Computed values

crystal & symmetry & theory & result \\
\hline
YPt2ZnGa2 & P-3m1 & DFT (r2SCAN) & main component Vzz of the EFG tensor at Y -2.45 ×10²¹ V/m²; electric field gradient asymmetry η at the yttrium nucleus 0.00; main component Vzz of the EFG tensor at Zn 0.71 ×10²¹ V/m²; electric field gradient asymmetry η at the zinc nucleus 0.00; Zn quadrupolar coupling constant CQ (absolute value) 2.09 MHz; maximum zinc nuclear quadrupole resonance (NQR) frequency 0.627 MHz \\
orthorhombic Ti₂Co₇ & Fmmm & DFT (r2SCAN) & main component Vzz of the EFG tensor at Ti 2.13 ×10²¹ V/m²; electric field gradient asymmetry η at the titanium nucleus 0.80; Ti quadrupolar coupling constant CQ (absolute value) 12.7 MHz; maximum titanium nuclear quadrupole resonance (NQR) frequency 2.54 MHz \\
cubic ordered V₃In₀.₅Ga₀.₅ & Pm3̄ & DFT (r2SCAN) & main component Vzz of the EFG tensor at V -1.33 ×10²¹ V/m²; electric field gradient asymmetry η at the vanadium nucleus 0.16; V quadrupolar coupling constant CQ (absolute value) 1.67 MHz; maximum vanadium nuclear quadrupole resonance (NQR) frequency 0.358 MHz; main component Vzz of the EFG tensor at In 1.24 ×10²¹ V/m²; electric field gradient asymmetry η at the indium nucleus 0.00 \\
tetragonal Ti₂Mo₂Rh & I4/mmm & DFT (r2SCAN) & main component Vzz of the EFG tensor at Ti -0.15 ×10²¹ V/m²; electric field gradient asymmetry η at the titanium nucleus 0.00; Ti quadrupolar coupling constant CQ (absolute value) 0.923 MHz; maximum titanium nuclear quadrupole resonance (NQR) frequency 0.198 MHz; main component Vzz of the EFG tensor at Mo 3.86 ×10²¹ V/m²; electric field gradient asymmetry η at the molybdenum nucleus 0.00 \\
orthorhombic BiCuS₃ & Pnma & DFT (r2SCAN) & main component Vzz of the EFG tensor at Bi -22.0 ×10²¹ V/m²; electric field gradient asymmetry η at the bismuth nucleus 0.29; Bi quadrupolar coupling constant CQ (absolute value) 224 MHz; maximum bismuth nuclear quadrupole resonance (NQR) frequency 37.1 MHz; main component Vzz of the EFG tensor at Cu -5.48 ×10²¹ V/m²; electric field gradient asymmetry η at the copper nucleus 0.64 \\
triclinic C₁₄H₈F₁₆I₂N₂ & P1̄ & r2SCAN+rVV10 & main component Vzz of the EFG tensor at N -7.29 ×10²¹ V/m²; electric field gradient asymmetry η at the nitrogen nucleus 0.07; N quadrupolar coupling constant CQ (absolute value) 3.60 MHz; maximum nitrogen nuclear quadrupole resonance (NQR) frequency 2.77 MHz; main component Vzz of the EFG tensor at I 126 ×10²¹ V/m²; electric field gradient asymmetry η at the iodine nucleus 0.03 \\
trigonal La₂TeS₂ & P3̄m1 & r2SCAN+rVV10 & main component Vzz of the EFG tensor at La 3.24 ×10²¹ V/m²; electric field gradient asymmetry η at the lanthanum nucleus 0.00; La quadrupolar coupling constant CQ (absolute value) 16.2 MHz; maximum lanthanum nuclear quadrupole resonance (NQR) frequency 3.46 MHz; main component Vzz of the EFG tensor at Te -0.96 ×10²¹ V/m²; electric field gradient asymmetry η at the tellurium nucleus 0.00 \\
tetragonal Cs₃Re₂OCl₁₀ & I4/mmm & r2SCAN+rVV10 & main component Vzz of the EFG tensor at Re 26.4 ×10²¹ V/m²; electric field gradient asymmetry η at the rhenium nucleus 0.21; Re quadrupolar coupling constant CQ (absolute value) 1239 MHz; maximum rhenium nuclear quadrupole resonance (NQR) frequency 368 MHz; main component Vzz of the EFG tensor at O -4.28 ×10²¹ V/m²; electric field gradient asymmetry η at the oxygen nucleus 0.15 \\
tetragonal TiCuGeSi & P4/nmm & DFT (r2SCAN) & main component Vzz of the EFG tensor at Si -2.95 ×10²¹ V/m²; electric field gradient asymmetry η at the silicon nucleus 0.00 \\
Sc4In3 & R-3 & DFT (r2SCAN) & main component Vzz of the EFG tensor at In -4.91 ×10²¹ V/m²; electric field gradient asymmetry η at the indium nucleus 0.97; In quadrupolar coupling constant CQ (absolute value) 91.7 MHz; maximum indium nuclear quadrupole resonance (NQR) frequency 14.1 MHz \\
hexagonal Ca₃Ag₃Sb₂As & P6̄2m & DFT (r2SCAN) & main component Vzz of the EFG tensor at Ca 0.66 ×10²¹ V/m²; electric field gradient asymmetry η at the calcium nucleus 0.12; Ca quadrupolar coupling constant CQ (absolute value) 0.651 MHz; maximum calcium nuclear quadrupole resonance (NQR) frequency 0.139 MHz; main component Vzz of the EFG tensor at Ag 2.64 ×10²¹ V/m² \\
monoclinic Ag₂PbCdF₆ & P2₁/c & DFT (r2SCAN) & main component Vzz of the EFG tensor at Ag -5.58 ×10²¹ V/m²; electric field gradient asymmetry η at the silver nucleus 0.40; main component Vzz of the EFG tensor at Pb 7.16 ×10²¹ V/m²; electric field gradient asymmetry η at the lead nucleus 0.15; main component Vzz of the EFG tensor at Cd 3.54 ×10²¹ V/m²; electric field gradient asymmetry η at the cadmium nucleus 0.18 \\
tetragonal PuSnOSe₂ & P4/nmm & r2SCAN+rVV10 & main component Vzz of the EFG tensor at O 1.10 ×10²¹ V/m²; electric field gradient asymmetry η at the oxygen nucleus 0.73; O quadrupolar coupling constant CQ (absolute value) 0.682 MHz; maximum oxygen nuclear quadrupole resonance (NQR) frequency 0.189 MHz \\
ScWReO8 & P3m1 & r2SCAN+rVV10 & main component Vzz of the EFG tensor at Re 5.26 ×10²¹ V/m²; electric field gradient asymmetry η at the rhenium nucleus 0.00; Re quadrupolar coupling constant CQ (absolute value) 247 MHz; maximum rhenium nuclear quadrupole resonance (NQR) frequency 74.0 MHz \\
hexagonal LiTlIBr & P6₃mc & r2SCAN+rVV10 & main component Vzz of the EFG tensor at Li -0.054 ×10²¹ V/m²; electric field gradient asymmetry η at the lithium nucleus 0.00; Li quadrupolar coupling constant CQ (absolute value) 0.052 MHz; maximum lithium nuclear quadrupole resonance (NQR) frequency 0.026 MHz; main component Vzz of the EFG tensor at Tl -2.77 ×10²¹ V/m²; electric field gradient asymmetry η at the thallium nucleus 0.00 \\
Fr2LiVS4 & Fddd & r2SCAN+rVV10 & main component Vzz of the EFG tensor at Fr 5.02 ×10²¹ V/m²; electric field gradient asymmetry η at the francium nucleus 0.61; main component Vzz of the EFG tensor at Li -0.055 ×10²¹ V/m²; electric field gradient asymmetry η at the lithium nucleus 0.34; Li quadrupolar coupling constant CQ (absolute value) 0.053 MHz; maximum lithium nuclear quadrupole resonance (NQR) frequency 0.027 MHz \\
monoclinic Y₂I₂Cl & C2/m & r2SCAN+rVV10 & main component Vzz of the EFG tensor at Cl -1.54 ×10²¹ V/m²; electric field gradient asymmetry η at the chlorine nucleus 0.59; Cl quadrupolar coupling constant CQ (absolute value) 3.04 MHz; maximum chlorine nuclear quadrupole resonance (NQR) frequency 1.61 MHz \\
hexagonal Y₃CuSnS₇ & P6₃ & DFT (r2SCAN) & main component Vzz of the EFG tensor at Y -5.20 ×10²¹ V/m²; electric field gradient asymmetry η at the yttrium nucleus 0.21; main component Vzz of the EFG tensor at Cu 9.59 ×10²¹ V/m²; electric field gradient asymmetry η at the copper nucleus 0.00; Cu quadrupolar coupling constant CQ (absolute value) 51.0 MHz; maximum copper nuclear quadrupole resonance (NQR) frequency 25.5 MHz \\
tetragonal KAg₂PS₄ & I4̄2m & DFT (r2SCAN) & main component Vzz of the EFG tensor at P 0.53 ×10²¹ V/m²; electric field gradient asymmetry η at the phosphorus nucleus 0.00; main component Vzz of the EFG tensor at S 18.4 ×10²¹ V/m²; electric field gradient asymmetry η at the sulfur nucleus 0.51; S quadrupolar coupling constant CQ (absolute value) 30.9 MHz; maximum sulfur nuclear quadrupole resonance (NQR) frequency 16.1 MHz \\
Sc2WMoC3 & Cm & DFT (r2SCAN) & main component Vzz of the EFG tensor at W -42.3 ×10²¹ V/m²; electric field gradient asymmetry η at the tungsten nucleus 0.44; main component Vzz of the EFG tensor at Mo -16.3 ×10²¹ V/m²; electric field gradient asymmetry η at the molybdenum nucleus 0.53; Mo quadrupolar coupling constant CQ (absolute value) 8.67 MHz; maximum molybdenum nuclear quadrupole resonance (NQR) frequency 2.48 MHz \\
Ta3Mo2Cr & Cmmm & DFT (r2SCAN) & main component Vzz of the EFG tensor at Cr -0.60 ×10²¹ V/m²; electric field gradient asymmetry η at the chromium nucleus 0.17; Cr quadrupolar coupling constant CQ (absolute value) 2.18 MHz; maximum chromium nuclear quadrupole resonance (NQR) frequency 1.10 MHz \\
Mg4PtSi2 & R-3m & DFT (r2SCAN) & main component Vzz of the EFG tensor at Si -2.21 ×10²¹ V/m²; electric field gradient asymmetry η at the silicon nucleus 0.00 \\
monoclinic TlHgSnBr₅ & C2/c & r2SCAN+rVV10 & main component Vzz of the EFG tensor at Tl 12.9 ×10²¹ V/m²; electric field gradient asymmetry η at the thallium nucleus 0.05; main component Vzz of the EFG tensor at Sn -7.33 ×10²¹ V/m²; electric field gradient asymmetry η at the tin nucleus 0.07 \\
orthorhombic Ra₂La₂Mn₄O₁₁ & Cmmm & r2SCAN+U & main component Vzz of the EFG tensor at Ra 15.9 ×10²¹ V/m²; electric field gradient asymmetry η at the radium nucleus 0.99; main component Vzz of the EFG tensor at La 4.99 ×10²¹ V/m²; electric field gradient asymmetry η at the lanthanum nucleus 0.42; La quadrupolar coupling constant CQ (absolute value) 24.9 MHz; maximum lanthanum nuclear quadrupole resonance (NQR) frequency 5.24 MHz \\